Simulation summary

r2SCAN+U predicts that Mg3Nb6O11 (space group #164) has a net magnetic moment of 0.00 μB per formula unit. DFT (PBEsol) gives Fe3Co4Si (space group P4/mmm) a magnetic moment per formula unit of 13.75 μB. DFT (PBEsol) predicts that MnRuPd2 (space group #47) (remark: not the ground state) has a magnetic moment of 3.58 μB/formula unit. DFT (PBE) predicts that NaC (space group #142) has a magnetic moment of 0.00 μB/formula unit. r2SCAN meta-GGA gives La5Sn2O12 (space group C2/m) a magnetic moment of 1.00 μB/formula unit. r2SCAN meta-GGA gives Ag11Sb (space group #63) a net moment of 0.00 μB/formula unit. r2SCAN meta-GGA gives KLiBeO2 (space group C2/c) a net moment per formula unit of 0.00 μB. r2SCAN+rVV10 gives Tl2CdGeTe4 (space group #121) a magnetic moment of 0.00 μB/formula unit. r2SCAN+rVV10 gives TlScO2 (space group #166) a net magnetic moment of 0.00 μB/formula unit. TASK predicts that β-Tm2Si2O7 (remark: not the ground state) has a net moment per formula unit of 4.00 μB. r2SCAN+rVV10 predicts that CaCdSb2 (space group #62) has a total magnetic moment of 0.00 μB per formula unit. r2SCAN0 predicts that Ba24Sr7SnO32 (space group R3m) has a total magnetic moment of 0.00 μB per formula unit. r2SCAN+rVV10 predicts that Cu2MnHfS4 (space group #26) has a magnetic moment of 0.00 μB/formula unit. r2SCAN+rVV10 predicts that Ta3NbSiTe4 (space group #55) has a net magnetisation per formula unit of 0.00 μB. r2SCAN meta-GGA gives TiRhSi (space group #62) a magnetic moment per formula unit of 0.00 μB. r2SCAN meta-GGA predicts that Hg6Cd (space group #148) has a net magnetic moment of 0.00 μB per formula unit.